Simulation summary

According to optB86b-vdW, tetragonal Cl$_3$H$_4$N in P4/nmm has a cell volume V of 269.1 Å³, a number of formula units Z of 2 and a volume per atom of 16.82 Å³.
At the r2SCAN level, orthorhombic sodium yttrium orthosilicate (NaYSiO$_4$) in Pnma shows a cell volume V (Z = 4) of 366.2 Å³.
According to r2SCAN, tetragonal Hf$_2$MoSi$_2$ in P4/mbm has a cell volume V of 166.0 Å³ and a number of atoms in the cell of 10.
At the r2SCAN level, tetragonal Os$_3$Ta$_2$Y in P4mm shows a cell volume V of 313.2 Å³ and a number of formula units Z of 3.
At the r2SCAN+D4 level, tetragonal Au$_2$Bi$_3$In in P4/mmm shows a cell volume V of 152.6 Å³, a number of formula units Z of 1 and a volume per atom of 25.44 Å³.
According to r2SCAN, trigonal Au$_4$Bi$_6$C$_9$Zr$_{12}$ in P31m has a cell volume V of 579.4 Å³ and a number of atoms in the cell of 31.
According to r2SCAN+rVV10, La3SnO in Pm-3m has a cell volume V of 127.8 Å³ and a number of atoms in the cell of 5.
At the r2SCAN level, tetragonal Co$_2$PtV in I$\bar{4}$m2 shows a cell volume V of 99.60 Å³ and a number of formula units Z of 2.
According to r2SCAN, orthorhombic iron monoboride (FeB) in Pccn has a cell volume V (80 atoms) of 664.8 Å³.
According to LDA, hexagonal zirconium(III) chloride (ZrCl$_3$) in P6$_3$/mcm has a cell volume V (Z = 2) of 190.4 Å³.
According to r2SCAN, cubic zirconium (Zr) in Fm$\bar{3}$m has a cell volume V of 93.32 Å³ and a number of atoms in the cell of 4.
According to HSE06, AgIrS2 in P-3m1 has a cell volume V (Z = 1) of 70.31 Å³ and a volume per atom of 17.58 Å³.
According to r2SCAN, KAgC2N2 in R-3m has a cell volume V (hexagonal axes) of 416.0 Å³ and a number of formula units Z of 3.
At the PET-OMat-S (machine-learned potential) level, TiCoSi in P-62m shows a cell volume V (Z = 3) of 116.8 Å³.
According to MACE-MPA-0 (machine-learned potential), Lu6IrTe2 in P-62m has a cell volume V of 230.8 Å³ and a number of formula units Z of 1.
At the WC level, TlBiCl6 in R-3m shows a cell volume V (hexagonal axes, 24 atoms) of 762.2 Å³.
At the r2SCAN level, triclinic ordered Ga$_2$Se$_{2.5}$S$_{0.5}$ in P1 shows a cell volume V of 246.0 Å³ and a number of atoms in the cell of 10.
At the r2SCAN+SOC level, monoclinic LaNa$_2$S$_3$ScSe in Pm shows a cell volume V of 188.9 Å³ and a number of atoms in the cell of 8.
At the PBEsol level, hexagonal AlCu$_3$Ti$_2$ in P6$_3$/mmc shows a cell volume V of 163.8 Å³, a number of atoms in the cell of 12 and a volume per atom of 13.65 Å³.
According to r2SCAN, tetragonal MnRhZr$_2$ in P4/mmm has a cell volume V (4 atoms) of 67.04 Å³ and a volume per atom of 16.76 Å³.
At the rMS-RPBEl level, trigonal Al$_2$Co$_2$Ge in P$\bar{3}$m1 shows a cell volume V (5 atoms) of 66.83 Å³ and a volume per atom of 13.37 Å³.
According to r2SCAN, orthorhombic Ag$_4$Sn$_4$Sr$_3$ in Immm has a cell volume V (Z = 2) of 610.5 Å³.
According to r2SCAN+rVV10, rhombohedral CrP$_2$Se$_6$ in R3 has a cell volume V (hexagonal axes) of 655.0 Å³ and a number of atoms in the cell of 27.
At the r2SCANh level, orthorhombic O$_8$Ta$_3$ in Pmma shows a cell volume V of 587.0 Å³ and a number of formula units Z of 4.